DFT results

Calculations on Au₂Ga₂Sn(101̄0) (P6₃/mmc, #194) (top layer half a plane of Sn, then AuGa) with r2SCAN yield a work function of 4.3 eV.
With r2SCAN+rVV10, we obtain for Ru₃Ir₂Co(101̄0) (P3̄m1, #164) (9.2 Å slab) a work function of 4.9 eV.
Calculations on TbPt₂Sn(0001) (P6₃/mmc, #194) (top layer half a plane of Pt, then Sn) with r2SCAN yield a work function of 4.5 eV.
Calculations on LaPt₂In₇(101) (I4/mmm, #139) (top layer In, then In and In) with r2SCAN yield a work function of 3.9 eV.
With r2SCAN, we obtain for LaAuAl(001) (Pnma, #62) (top layer La, then AuAl) a work function of 1.9 eV.
With HSE06, we obtain for the (10-10) surface of YRh2Sn (P63/mmc) (11.5 Å film) a work function of 3.8 eV.
With r2SCAN, we obtain for ThTiN₂(001) (Pmmn, #59) a work function of 2.1 eV.
Calculations on Heusler alloy Ru₂TiGe(331) with r2SCAN yield a work function of 4.3 eV.
Calculations on the (100) surface of MnIr5 (P2/m) (ending in Mn over Ir) with r2SCAN yield a work function of 4.5 eV.
Calculations on Ti₂Fe(110) (I4/mmm, #139) (12.5 Å slab) with LDA yield a work function of 4.2 eV.
Calculations on the (010) surface of Hf2CuGe (P21/m) (11.2 Å film) with HSE06 yield a work function of 3.7 eV.
With r2SCAN, we obtain for the (100) surface of Ca2PdCu (P21/m) (ending in 2 Ca over PdCu) a work function of 2.5 eV.
With r2SCAN, we obtain for BaSrMg₂(111) (Fm3̄m, #225) (top layer Ba, then Mg) a work function of 2.1 eV.
Calculations on Nb₅W₄(110) (I4/mmm, #139) (13.7 Å slab) with r2SCAN yield a work function of 4.6 eV.
With r2SCAN+rVV10, we obtain for Y₆Se₅(131) (C2/m, #12) (top layer Y₆Se₅, then Y₆Se₅) a work function of 2.8 eV.
With r2SCAN, we obtain for the (10-10) surface of YbPdPb (P-62m) (ending in Pb over Pd) a work function of 4.2 eV.
With r2SCAN+rVV10, we obtain for the (10-11) surface of Ta7V6 (R-3m) (8.6 Å film) a work function of 4.2 eV.
Calculations on BaCuSn₂(110) (Cmcm, #63) with r2SCAN yield a work function of 2.7 eV.
Calculations on NaHgBi(010) (Pnma, #62) with r2SCAN+rVV10 yield a work function of 3.5 eV.
With r2SCAN+rVV10, we obtain for Zr₂Te(001) (C2/m, #12) (top layer Zr, then Te) a work function of 3.5 eV.
Calculations on Ag₃Au₃Ge₁₀P₁₂(112̄0) (R3m, #160) with r2SCAN+rVV10 yield a work function of 4.9 eV.
With r2SCAN+rVV10, we obtain for Bi₃Te₂Se₂(100) (C2/m, #12) a work function of 3.9 eV.
With r2SCAN+rVV10, we obtain for Cr₃C₂(130) (Cmcm, #63) (non-spin-polarized) a work function of 4.6 eV.
Calculations on Fe₂ZnAl₃(101) (I4₁22, #98) with r2SCAN yield a work function of 4.0 eV.